Calculated properties

MACE-MPA-0 (machine-learned potential) run on intermetallic TiRhIrAl (P4mm) finished: lowest q = 0 optical phonon frequency ν_opt (minus sign if imaginary) = 98.22 cm-1
GGA-PBEsol run on C1 N1 Nb1 V1 (Pmm2) finished: lowest q = 0 optical phonon frequency ν_opt (minus sign if imaginary) = 219.8 cm-1
GGA-PBE run on intermetallic IrCuAl2 (P4/mmm) finished: lowest q = 0 optical phonon frequency ν_opt (minus sign if imaginary) = 51.78 cm-1
GGA-PBE run on ordered AlAs0.5Sb0.5 (P-4m2), (001)-plane biaxial strain: +1% finished: lowest q = 0 optical phonon frequency ν_opt (minus sign if imaginary) = 82.55 cm-1
SevenNet-l3i5 (machine-learned potential) run on ordered InP0.75As0.25 (P-4m2) finished: lowest q = 0 optical phonon frequency ν_opt (minus sign if imaginary) = 57.75 cm-1
rigid-ion Morse (force field) run on tetragonal germanium(IV) oxide, [100] axis strained uniaxially by +0.8% finished: lowest q = 0 optical phonon frequency ν_opt (minus sign if imaginary) = 218.1 cm-1
GGA-PBEsol run on InAlNSb (R3m) finished: lowest q = 0 optical phonon frequency ν_opt (minus sign if imaginary) = 64.98 cm-1, e-ph resistivity at room temperature (I ∥ ab) = 37.07 micro-ohm cm, e-ph resistivity at room temperature (I ∥ c) = 57.86 micro-ohm cm, electron-phonon coupling constant λ = 0.391, mean free path le of conduction electrons at room temperature = 9.463 nm
GGA-PBEsol run on LiNO3 (lithium nitrate) (R-3c), (0001)-plane biaxial strain: +1.6% finished: lowest q = 0 optical phonon frequency ν_opt (minus sign if imaginary) = 124.9 cm-1